Calculated properties

cubic cadmium selenide (110) covered by trigonal silica (01-11) was studied in r²SCAN+rVV10, where its shortest distance across the interface equals 2.11 Å. potassium telluride (110) covered by hexagonal yttrium disilicide (10-10) was studied in r²SCAN+rVV10, where its shortest distance across the interface equals 2.82 Å and its interfacial dipole energy equals 1.61 eV. Within r²SCAN+rVV10, silicon (100) covered by ruthenium aluminide (100) is found to have a shortest distance across the interface of 2.31 Å and an interfacial dipole energy of -0.24 eV. Within r²SCAN+rVV10, AuSn4 (001) covered by niobium arsenide (001) is found to have a shortest distance across the interface of 2.79 Å. Within r²SCAN+rVV10, beryllium aluminate (010) covered by TiW (100) [bcc (100)] is found to have a shortest distance across the interface of 1.98 Å and an interfacial dipole energy of 0.08 eV. copper gallium diselenide (101) covered by zinc (0001) was studied in r²SCAN+rVV10, where its shortest distance across the interface equals 2.41 Å and its interfacial dipole energy equals -0.42 eV. R-3m LiPb(11-20) on C2/m MgMoO4(010) was studied in r²SCAN+rVV10, where its shortest distance across the interface equals 1.90 Å and its interfacial dipole energy equals 0.24 eV. SrMg2As2 (10-11) covered by silicon carbide (100) [F-43m], coincidence cell 2 was studied in r²SCAN+rVV10, where its shortest distance across the interface equals 2.01 Å. Within r²SCAN+rVV10, Pnnm PtGe2(110) on Fm-3m SrF2(110) is found to have a shortest distance across the interface of 2.26 Å and an interfacial dipole energy of 1.57 eV. rhombohedral molybdenum disulfide (0001) covered by titanium disilicide (001) [Cmcm] was studied in r²SCAN+rVV10, where its shortest distance across the interface equals 2.55 Å and its interfacial dipole energy equals -0.19 eV. barium stannate (110) covered by Pd3Te2 (010) was studied in r²SCAN+rVV10, where its shortest distance across the interface equals 2.13 Å and its interfacial dipole energy equals -0.20 eV. Within r²SCAN+rVV10, Fm-3m ThN(100) on R-3m Bi2Te3(0001) is found to have a shortest distance across the interface of 3.23 Å. R-3m PdCoO2(01-12) on Ibam SiSe2(010) was studied in r²SCAN+rVV10, where its shortest distance across the interface equals 2.50 Å and its interfacial dipole energy equals 0.84 eV. silver aluminum sulfide (101) covered by indium (101) was studied in r²SCAN+rVV10, where its shortest distance across the interface equals 2.59 Å and its interfacial dipole energy equals -0.98 eV. InGaAs2 (001) [zincblende (100)] covered by palladium(II) selenide (001) was studied in r²SCAN+rVV10, where its shortest distance across the interface equals 2.41 Å and its interfacial dipole energy equals 0.90 eV. Within r²SCAN+rVV10, zinc gallate (111) covered by Pd2B (101) is found to have a shortest distance across the interface of 2.15 Å and an interfacial dipole energy of 1.26 eV. Within r²SCAN+rVV10, I41/amd YSi2(001) on Pnma Sr2Sn(001) is found to have a shortest distance across the interface of 2.63 Å and an interfacial dipole energy of 1.88 eV. hexagonal cadmium sulfide (0001)A covered by platinum (111) was studied in r²SCAN+rVV10, where its shortest distance across the interface equals 2.23 Å and its interfacial dipole energy equals 0.139 eV. RbLuO2 (0001) covered by silver (111) was studied in r²SCAN+rVV10, where its shortest distance across the interface equals 3.48 Å and its interfacial dipole energy equals 3.04 eV. Within r²SCAN+rVV10, Fd-3m PrMg2(110) on I-42d SiO2(100) is found to have a shortest distance across the interface of 1.98 Å. rhombohedral gallium oxide (10-11) covered by iridium oxide (100) was studied in r²SCAN+rVV10, where its shortest distance across the interface equals 1.84 Å and its interfacial dipole energy equals -0.126 eV. Within r²SCAN+rVV10, Cmcm BaPd(010) on P4mm BaTiO3(100) is found to have a shortest distance across the interface of 2.70 Å and an interfacial dipole energy of -2.05 eV. zinc metavanadate (001) covered by niobium diselenide (0001), coincidence cell 3 was studied in r²SCAN+rVV10, where its shortest distance across the interface equals 2.99 Å and its interfacial dipole energy equals -0.145 eV. Within r²SCAN+rVV10, cubic carbon (111) covered by copper (111) is found to have a shortest distance across the interface of 2.03 Å. Within r²SCAN+rVV10, KNdTe2 (0001) covered by nickel diantimonide (110) is found to have a shortest distance across the interface of 3.35 Å and an interfacial dipole energy of 2.41 eV. niobium pentoxide (100) covered by zinc aluminate (111) was studied in r²SCAN+rVV10, where its shortest distance across the interface equals 1.82 Å. Within r²SCAN+rVV10, CaIr2P2 (10-10) covered by antimony (01-15) is found to have a shortest distance across the interface of 2.65 Å and an interfacial dipole energy of 0.782 eV. strontium hydride (100) covered by Nb5Ge3 (110) was studied in r²SCAN+rVV10, where its shortest distance across the interface equals 1.92 Å and its interfacial dipole energy equals 1.27 eV. Within r²SCAN+rVV10, zinc aluminum telluride (100) covered by gallium phosphide (100) is found to have a shortest distance across the interface of 2.28 Å. Within r²SCAN+rVV10, calcium pyrotantalate (110) covered by ZrW2 (110) is found to have a shortest distance across the interface of 1.85 Å and an interfacial dipole energy of 0.28 eV. Within r²SCAN+rVV10, lanthanum indate (110) covered by tantalum ditelluride (20-1) is found to have a shortest distance across the interface of 2.08 Å and an interfacial dipole energy of 0.62 eV. Within r²SCAN+rVV10, tetraindium tritelluride (010) covered by platinum (100) is found to have a shortest distance across the interface of 2.54 Å and an interfacial dipole energy of 1.53 eV.